We ran r2SCAN meta-GGA on ScMg2Al (space group Pmmm) and found that its shear modulus is 33.9 GPa, its Young's modulus is 85.4 GPa, its Poisson ratio is 0.26, its density is 2.44 g/cm³, its hydrostatic bulk modulus is 58.9 GPa and its universal anisotropy index is 6.8.

When a silicon-site vacancy (V_Si) in low quartz (O2Si) is calculated with PBE0 (remark: the host may rearrange around v_Si(-2); v_Si(-3) may not be converged), the transition level above valence band (-2/-3) is 5.79 eV.